* Al16 Cu1 Pd6 Sc6 [Fm-3m]: DFT-r2SCAN cell volume (Z = 4) 1924 Å³, volume per atom 16.59 Å³
* Au4 Ca1 Mg1 [P6/mmm]: DFT-r2SCAN cell volume V (6 atoms) 124.5 Å³
* Ag1 Ba1 Ta1 [Pmmn]: DFT-r2SCAN conventional cell volume 2343 Å³, number of atoms in the cell 78
* Cr1 Ru1 Ta6 [I4/mmm]: DFT-r2SCAN unit cell volume 265.6 Å³, number of formula units Z 2